Calculated properties

According to MACE-MPA-0 (machine-learned potential), Sc₃MgC (Cmmm) has a formation energy of -0.3 eV atom⁻¹. According to r²SCAN+rVV10, the (01-13) surface of ZnIn2As2Te (P3m1) has a surface formation energy of 0.7 J/m^2. According to PBEsol, ordered CuHg₂AlTe₀.₅Se₃.₅ (Pm) has a volume per atom of 25 Å3/atom. According to r2SCAN, Al₂Fe₃Si₄ (Cmcm) (calculated at 600 K) has a frequency at 50% cumulative lattice thermal conductivity of 106 cm⁻¹ and a frequency at 90% cumulative lattice thermal conductivity of 290 cm⁻¹. According to r2SCAN, PtGdGe (Pnma) has a d(log moment)/d(log volume) of 0.00 and a bulk modulus of 124 GPa. At the BLYP level, ordered Mg₀.₅Cd₀.₂₅Zn₀.₂₅O (P-4m2) shows a calculated band-gap energy of 1.4 eV. At the HSE06+SOC level, electrons in Au3SnP7 (P21/m) shows a peak τ-scaled power factor σS²/τ at room temperature of 5.6 ×10¹⁰ W/(m K² s), a peak τ-scaled power factor σS²/τ at 600 K of 16 ×10¹⁰ W/(m K² s) and a peak τ-scaled power factor σS²/τ at 900 K of 29 ×10¹⁰ W/(m K² s). At the r2SCAN level, PtY₅S₄ (I4/mmm) shows a formation energy of -2.1 eV atom⁻¹. At the r²SCAN+rVV10 level, tetragonal Th₂N₂Te(101) covered by rhombohedral PrAlO₃(01-12) shows a closest atomic contact across the interface of 2.17 angstrom. At the r²SCAN with HSE06 band edges level, a lanthanum vacancy (VLa) in AgLa₃O₆ (P2/m) (Wyckoff position 2n (0.39, 0.5, 0.23)) (remark: further charges may be stable) shows a full width at half maximum of the emission band at room temperature for electron capture at charge +1 of 0.57 eV. At the r2SCAN level, Sc3PtC (Pm-3m) shows a D(EF) with spin-orbit interaction of 0.76 per eV per atom and a cohesive energy with SOC of 5.77 eV atom⁻¹. According to r2SCAN, Rb2GeW3O12 (C2) has an electric field gradient Vzz at Rb of -1.56 ×10²¹ V/m², an EFG asymmetry parameter η at the Rb site of 0.30, a magnitude of the Rb quadrupole coupling constant of 5.03 MHz, a highest pure quadrupole resonance frequency of rubidium of 2.55 MHz, an electric field gradient Vzz at Ge of -1.13 ×10²¹ V/m² and an EFG asymmetry parameter η at the Ge site of 0.52. According to r2SCAN, the (01-12) face of Mo₆TbS₈ (R-3) (top layer S, then a half-occupied layer of S and Mo) has an azimuthally averaged tensile surface stress of 1.0 N/m. At the r2SCAN level, Dy6Zn23 (Fm-3m) shows a bare intraband plasma frequency ħω_p of 3.28 eV, a position of the lowest plasmon resonance of 12.84 eV, a −Re(ε)/Im(ε) at a wavelength of 633 nm of 0.14, a solar absorptivity of the opaque material of 38 %, a visible light transmittance of a 10 nm film of 18 % and an absorptive part ε2 of the interband dielectric function averaged from 800 to 2500 nm of 44. At the LDA level, ordered In₀.₅Ga₀.₅S (Cm) shows a formation energy of -0.6 eV atom⁻¹. According to r2SCAN, FeNiB metallic glass (atomic ratio Fe:Ni:B = 83:7:10) (remark: a learned potential made the glass) has a ρ of 7.571 g/cm^3, a mean coordination of 12.42, an average bond length of 2.528 angstrom and an E_form of 0.081 eV atom⁻¹. According to r²SCAN+rVV10, tetragonal CdZnTe₂(112) [zincblende (110)] covered by orthorhombic FeAl₃Si₂(001), fit 4 (remark: this method failed a lab check: work of separation) has a work per unit area to separate the interface into two free surfaces of 1.23 J/m^2. At the r2SCAN level, CoPd2Al8 (C2/m) shows a magnitude of the Pd quadrupole coupling constant of 65.5 MHz and a highest pure quadrupole resonance frequency of palladium of 19.1 MHz. According to PBEsol, the (110) face of AlFe₃Si₂ (P4/mmm) (7.8 Å thick film) has a total magnetic moment per atom of 0.2 Bohr magnetons per atom. At the r²SCAN shifted to the HSE06 gap level, AlKSi₃O₈ (P-1) shows a lowest photon energy with direct absorption coefficient α_dir ≥ 1 μm⁻¹ of 7.78 eV, a calculated E_onset − Eg of 0.95 eV, a lowest photon energy with direct absorption coefficient α_dir ≥ 10 μm⁻¹ of 8.84 eV, a direct absorption coefficient at 589 nm of 0.00 per μm and a maximum theoretical PV efficiency for a 0.5-micrometer-thick absorber (direct absorption only) of 0.0 %. According to r²SCAN+U, TaVO4 (P21/c) has a hole mass 16° off the c-axis of 5.2 mₑ, a hole effective mass along b of 6.7 mₑ and an effective mass of holes at 16° to the bc-plane normal of 12 mₑ. According to r2SCAN, M-fergusonite NbTbO₄ has a formation energy of -3.5 eV atom⁻¹. At the HSE06 level, the (0001) face of Fe₄BaO₇ (P6₃/m) (top layer BaO, then Fe, from the bulk band edges) shows a surface electron affinity of 1.0 eV. At the r²SCAN+rVV10 with HSE06 band edges level, a magnesium vacancy (VMg) in InMg₂AgSe₄ (Cm) (Wyckoff site 2a, x = 0.23, y = 0, z = 0.58) shows a number of unpaired electrons in the 0 charge state of 0.00, a number of unpaired electrons in the -1 charge state of 1 and a number of unpaired electrons in the -2 charge state of 0.00.